{"formula": "MnSi2Zr", "sg": "Immm", "xc": "r²SCAN", "permittivity at 633 nm (ε1)": 5.0, "permittivity at 633 nm (ε2)": 19}
{"formula": "Ag5Al5Zn2", "sg": "C2/m", "xc": "r²SCAN", "permittivity at 633 nm (ε1)": -26, "permittivity at 633 nm (ε2)": 26}
{"formula": "AsC2GeSc4", "sg": "P-6m2", "xc": "r²SCAN", "permittivity at 633 nm (ε1)": 1.2, "permittivity at 633 nm (ε2)": 17}
{"formula": "Sc3Ru3GaGe2", "sg": "P-62m", "xc": "r²SCAN", "permittivity at 633 nm (ε1)": 5.9, "permittivity at 633 nm (ε2)": 21}
{"formula": "ordered CaAg2Ga1.5Al0.5", "sg": "P-4m2", "xc": "r²SCAN", "permittivity at 633 nm (ε1)": -17, "permittivity at 633 nm (ε2)": 13}
{"formula": "Co3MnTa2", "sg": "R-3m", "xc": "r²SCAN", "permittivity at 633 nm (ε1)": -4.7, "permittivity at 633 nm (ε2)": 31}
{"formula": "BaGaPt2", "sg": "Pmmn", "xc": "r²SCAN", "permittivity at 633 nm (ε1)": -5.0, "permittivity at 633 nm (ε2)": 17}
{"formula": "Au2Mg5Pd", "sg": "Pbam", "xc": "r²SCAN", "permittivity at 633 nm (ε1)": -20, "permittivity at 633 nm (ε2)": 10}
{"formula": "La5NiZn4", "sg": "P4/mmm", "xc": "r²SCAN", "permittivity at 633 nm (ε1)": -3.4, "permittivity at 633 nm (ε2)": 21}
{"formula": "PdSnZr4", "sg": "P4/mcc", "xc": "r²SCAN", "permittivity at 633 nm (ε1)": -2.8, "permittivity at 633 nm (ε2)": 20}
{"formula": "Ag4BaGe", "sg": "Cmcm", "xc": "r²SCAN", "permittivity at 633 nm (ε1)": -7.2, "permittivity at 633 nm (ε2)": 16}
{"formula": "CaPd5Si2Y", "sg": "P4/mmm", "xc": "r²SCAN", "permittivity at 633 nm (ε1)": -11, "permittivity at 633 nm (ε2)": 18}
{"formula": "Au3Ge4IrSr2", "sg": "P-4m2", "xc": "r²SCAN", "permittivity at 633 nm (ε1)": -6.7, "permittivity at 633 nm (ε2)": 11}
{"formula": "Sc2SbP", "sg": "R-3m", "xc": "r²SCAN", "permittivity at 633 nm (ε1)": 8.2, "permittivity at 633 nm (ε2)": 11}
{"formula": "Nb4Ru5Zn", "sg": "P4/mmm", "xc": "r²SCAN", "permittivity at 633 nm (ε1)": 14, "permittivity at 633 nm (ε2)": 31}
{"formula": "Au2TaZn", "sg": "P4/mmm", "xc": "r²SCAN", "permittivity at 633 nm (ε1)": -6.2, "permittivity at 633 nm (ε2)": 9.2}
{"formula": "Sc3CuIn3Si2", "sg": "P-62m", "xc": "r²SCAN", "permittivity at 633 nm (ε1)": 1.6, "permittivity at 633 nm (ε2)": 24}
{"formula": "Sr2PdAg3Zn4", "sg": "P-4m2", "xc": "r²SCAN", "permittivity at 633 nm (ε1)": -16, "permittivity at 633 nm (ε2)": 9.5}
{"formula": "Au4InSi3Sr2", "sg": "P-4m2", "xc": "r²SCAN", "permittivity at 633 nm (ε1)": -1.2, "permittivity at 633 nm (ε2)": 16}
{"formula": "Ga2MgPd4Y", "sg": "R-3m", "xc": "r²SCAN", "permittivity at 633 nm (ε1)": -9.3, "permittivity at 633 nm (ε2)": 6.9}
{"formula": "InMg2Y2", "sg": "R-3m", "xc": "r²SCAN", "permittivity at 633 nm (ε1)": -4.0, "permittivity at 633 nm (ε2)": 13}
{"formula": "InMg5Rh4", "sg": "P4/mmm", "xc": "r²SCAN", "permittivity at 633 nm (ε1)": -10, "permittivity at 633 nm (ε2)": 15}
{"formula": "Ag12La", "sg": "I4/mmm", "xc": "r²SCAN", "permittivity at 633 nm (ε1)": -16, "permittivity at 633 nm (ε2)": 11}
{"formula": "AgGaLa", "sg": "Pmma", "xc": "r²SCAN", "permittivity at 633 nm (ε1)": 0.43, "permittivity at 633 nm (ε2)": 15}